DFT results

Task: estimate the DFT-r2SCAN result for Ca2Si9B36C (Cm).
Answer: unit cell volume (Z = 2) 973.4 Å³

Q: What does DFT-r2SCAN give for Ca1 Ga1 Sr2 (I-4, No. 82)?
A: The unit cell volume (Z = 8) is 1226 Å³ and the volume per atom is 38.30 Å³.